Within r2SCAN + SOC, open-framework silicon (Si24) (remark: The undoped crystal's own electrons and holes change the coefficient by 10 μV/K or more up to 10¹⁹ per cm³ at 900 K, and the second set's often at heavier doping and lower temperature too. Those values hang on the gap, and on giving electrons and holes the same relaxation time. r2SCAN usually makes a gap too narrow. HSE06 gives these bands a gap of 1.03 eV) is found to have an intrinsic electrical conductivity divided by the relaxation time at 600 K of 0.011 ×10¹⁸ per Ω m s and an intrinsic electrical conductivity divided by the relaxation time at 900 K of 0.17 ×10¹⁸ per Ω m s.

Within r2SCAN + SOC, BaCu2O4 (space group I41/a) (remark: The undoped crystal's own electrons and holes change the coefficient by 10 μV/K or more up to 10¹⁸ per cm³ at 600 K and up to 10²⁰ at 900 K, and the second set's often at heavier doping and lower temperature too. Those values hang on the gap, and on giving electrons and holes the same relaxation time. r2SCAN usually makes a gap too narrow. HSE06 gives these bands a gap of 2.22 eV; The holes are so heavy that they may hop rather than move in bands, which the calculation assumes) is found to have an undoped conductivity σ along lattice vector a divided by scattering time τ at 600 K of 0.0014 ×10¹⁸ per Ω m s, an undoped conductivity σ along lattice vector a divided by scattering time τ at 900 K of 0.046 ×10¹⁸ per Ω m s, an intrinsic σ/τ along c at 600 K of 0.0016 ×10¹⁸ per Ω m s and an intrinsic σ/τ along c at 900 K of 0.055 ×10¹⁸ per Ω m s.

orthorhombic Ga5Ca3 (space group #63) was studied in r2SCAN + SOC (remark: The undoped crystal's own electrons and holes change the coefficient by 10 μV/K or more up to 10²¹ per cm³ at 300 K, up to 10²¹ at 600 K and up to 10²¹ at 900 K, and the second set's often at heavier doping and lower temperature too. Those values hang on the overlap, and on giving electrons and holes the same relaxation time. r2SCAN can close a real gap. HSE06 gives these bands no gap), where its intrinsic σ/τ along c at room temperature equals 120 ×10¹⁸ per Ω m s, its intrinsic σ/τ along c at 600 K equals 120 ×10¹⁸ per Ω m s and its intrinsic σ/τ along c at 900 K equals 120 ×10¹⁸ per Ω m s.

3R-MoTe2 (space group R3m) was studied in HSE06 + SOC, where its intrinsic electrical conductivity divided by the relaxation time at 600 K equals 0.00015 ×10¹⁸ per Ω m s and its intrinsic electrical conductivity divided by the relaxation time at 900 K equals 0.013 ×10¹⁸ per Ω m s.